LiBeBN2 (P3m1)
functional: DFT (r2SCAN)
unit cell volume: 33.40 Å³
number of atoms in the cell: 5

W2Hf2S7Se (Pm)
functional: r2SCAN+D3(BJ)
unit cell volume: 240.9 Å³
number of formula units Z: 1

CsYTe2 (P6_3/mmc)
functional: r2SCAN+rVV10
unit cell volume (8 atoms): 310.2 Å³

ordered Hf0.5Ti0.5Pd3 (P6_3/mmc)
functional: DFT (r2SCAN)
unit cell volume: 244.8 Å³
number of atoms in the cell: 16

ordered Cs0.5Rb0.5LiHgTe2 (Cmm2)
functional: DFT (r2SCAN)
unit cell volume: 723.3 Å³
number of atoms in the cell: 20

Sc12ZnIn3 (P4/mmm)
functional: DFT (r2SCAN)
unit cell volume: 362.9 Å³
number of atoms in the cell: 16

Tl2PbHfSe4 (C2/c)
functional: r2SCAN+rVV10
unit cell volume (32 atoms): 894.7 Å³

SrZn2F6 (C2/m)
functional: SevenNet-0 (machine-learned potential)
unit cell volume (Z = 2): 276.3 Å³